Calculated properties

[r2SCAN+U] RbFeAs2O7 (space group P-1): volume of the unit cell = 326.7 Å³, number of formula units Z = 2
[GGA-PBEsol] AlGaInP₃ (space group #8): cell volume V (Z = 2) = 262.0 Å³
[r²SCAN] PdPtAu2 (space group P4/mmm): unit cell volume = 64.92 Å³, number of atoms in the cell = 4
[PET-OMat-S (machine-learned potential)] Rh3Ga2Al (space group P4/mmm): cell volume (Z = 1) = 83.09 Å³, volume per atom = 13.85 Å³
[r²SCAN] BaGa₃Mg (space group #119): unit cell volume = 236.7 Å³, number of formula units Z = 2
[CHGNet 0.3.0 (machine-learned potential)] NbAs (niobium arsenide) (space group #109): unit cell volume (8 atoms) = 142.9 Å³
[r2SCAN+U] CrF₄Mn (space group #14): cell volume V (12 atoms) = 156.7 Å³
[r²SCAN] Ca₂Cu₃Ga₄Zn (space group #115): volume of the conventional unit cell = 176.8 Å³, number of atoms in the cell = 10, volume per atom = 17.68 Å³
[GGA-PBEsol] Ba₂GaO₆Ru (space group #225) (remark: not the ground state): volume of the unit cell (40 atoms) = 500.7 Å³, volume per atom = 12.52 Å³
[r²SCAN] B2 ScAl (space group Pm-3m): unit cell volume (Z = 1) = 38.28 Å³, volume per atom = 19.14 Å³
[r²SCAN] ZrSi7 (space group Fm-3m): cell volume = 479.7 Å³, number of atoms in the cell = 32
[r²SCAN] AlHTi₂Zr (space group #123): cell volume V = 74.05 Å³, number of formula units Z = 1